Calculated properties

Task: estimate the mBEEF result for Ni2BiSbO8 (space group #44) (remark: another spin order may be lower).
Answer: total magnetic moment 2.00 μB/formula unit

Task: estimate the HSE06+D3 result for zinc-blende InAs (space group F-43m).
Answer: total magnetic moment 0.00 μB/formula unit

Task: estimate the DFT-r2SCAN result for Ho4Ni2InGe4 (space group #12) (remark: 4f moments left out).
Answer: total magnetic moment 0.00 μB/formula unit

Q: What does vdW-DF3-opt2 give for InSe (space group P21/c)?
A: The total magnetic moment is 0.00 μB/formula unit.

Q: What does r²SCAN+rVV10 give for BaCoGeO (space group #129)?
A: The total magnetic moment is 0.00 μB/formula unit.

Q: What does DFT-PBEsol give for V2FeNiS2 (space group Pm) (remark: another spin order may be lower)?
A: The total magnetic moment is 0.94 μB/formula unit.

Q: What does DFT-HSE06 give for lutetium oxyhydride (LuHO) (space group #129)?
A: The total magnetic moment is 0.00 μB/formula unit.

Task: estimate the r²SCAN+rVV10 result for lithium pertechnetate (LiTcO4) (space group #14).
Answer: total magnetic moment 0.00 μB/formula unit

Task: estimate the r²SCAN+rVV10 result for Ca6Bi2PS (space group #14).
Answer: total magnetic moment 0.99 μB/formula unit

Task: estimate the DFT-r2SCAN result for Mg2Cu2AsP (space group P21/m).
Answer: total magnetic moment 0.00 μB/formula unit

Task: estimate the DFT-r2SCAN result for Cs2FeS2O8 (space group #166).
Answer: total magnetic moment 0.00 μB/formula unit

Q: What does r²SCAN+U give for NiGaO3 (space group #14)?
A: The total magnetic moment is 1.0 μB/formula unit.

Task: estimate the DFT-r2SCAN result for La8LuAgSi6O26 (space group #143).
Answer: total magnetic moment 0.00 μB/formula unit

Task: estimate the SOGGA result for SnReMoS6 (space group #156) (remark: another spin order may be lower).
Answer: total magnetic moment 0.73 μB/formula unit

Q: What does DFT-r2SCAN give for Zr3Co7Cu2 (space group R-3m)?
A: The total magnetic moment is 6.54 μB/formula unit.

Task: estimate the TM result for RuCo2Rh6 (space group #71) (remark: another spin order may be lower).
Answer: total magnetic moment 2.11 μB/formula unit